Calculated properties

crystal, symmetry, case, observed, theory, remark, result
zinc-blende ZnS, F-43m, "F on S's site, in the growth that favours it most", -, r2SCAN with HSE06 band edges, -, defect formation energy at the valence band maximum (q = +1) -0.68 eV; defect formation energy at the valence band maximum (q = -1) 4.43 eV
cesium scandium tin fluoride CsScSnF6, P3, -, -, r²SCAN, -, magnitude of C_Q(Sc) 16.2 MHz; highest ν_NQR(Sc) 3.47 MHz; electric field gradient V_zz at Sn -15.3 ×10²¹ V/m²; quadrupole asymmetry parameter for tin 0.00
"a-La–Zr–O (35.3 at.% La, 3.9 at.% Zr and 60.8 at.% O)", -, -, -, r2SCAN+rVV10, a learned potential made the glass, Cahill-Pohl lower limit to the thermal conductivity at 300 K 0.67 W m-1 K-1; Cahill-Pohl minimum thermal conductivity at high temperature 0.72 W m-1 K-1; v_L 4.28 km/s; shear-wave velocity V_S 2.14 km/s
BaB2Se4, Cccm, -, -, r2SCAN+rVV10, without LO-TO splitting, highest optical phonon frequency at Γ 715 cm^-1
LaTiCaW amorphous alloy (atomic ratio La:Ti:Ca:W = 44:26:24:6), -, -, -, r²SCAN, a learned potential made the glass; the alloy has partly unmixed; this method failed its lab check, total thermal conductivity at 600 K 8.22 W m-1 K-1
Cs2Fe2O(PO4)2, P-1, -, -, r2SCAN+U, -, electric field gradient V_zz at Cs 6.48 ×10²¹ V/m²; quadrupole asymmetry parameter for cesium 0.49; magnitude of C_Q(Cs) 0.537 MHz; highest ν_NQR(Cs) 0.112 MHz; electric field gradient V_zz at Fe -5.18 ×10²¹ V/m²; quadrupole asymmetry parameter for iron 0.21
BiAsO4, I41/a, -1.5% (110) biaxial strain, "unstrained BiAsO4 (tetrarooseveltite, scheelite type, I41/a): refractive index 2.2 (at 589 nm, mean index)", HSE06+BSE, -, n(589 nm) with excitonic effects 2.433
BaSn2O2(OH)2, P21/m, -, -, r2SCAN+rVV10, -, E_exfol 33.3 meV/Å^2; per-atom exfoliation energy 76 meV/atom; monolayer IP 5.84 eV
Ti3Ir3Al2, R3m, -, -, r²SCAN, -, stiffness coefficient c11 377 GPa; stiffness coefficient c12 134 GPa; stiffness coefficient c13 122 GPa; stiffness coefficient c33 366 GPa; stiffness coefficient c44 111 GPa; stiffness coefficient c14 -15.5 GPa
ScZr2Fe intermetallic, Pnma, -, -, r²SCAN, -, AFM ordering temperature (T_N) 132 K; mean-field critical temperature 183 K; paramagnetic Curie temperature θ_p -179 K; magnon bandwidth 73 meV; maximum magnon velocity v_max 35 km/s
radium palladium chloride RaPdCl5, Immm, -, -, r2SCAN+rVV10, -, magnetic moment per atom 0.00 μB per atom
LiZnPS4, I-4, -, -, r2SCAN+rVV10, -, ρ 2.63 g/cc; decomposition energy (negative if stable) -2 meV/atom; energy of cohesion 3.52 eV per atom